Simulation summary

CuMg3Zn2 [Amm2] by vdW-DF3-opt2 -> volume of the unit cell (Z = 2) 210.0 Å³
gallium bismuth antimonide Ga₂BiSb [No. 99] by DFT-PBE -> unit cell volume (Z = 1) 107.3 Å³, volume per atom 26.81 Å³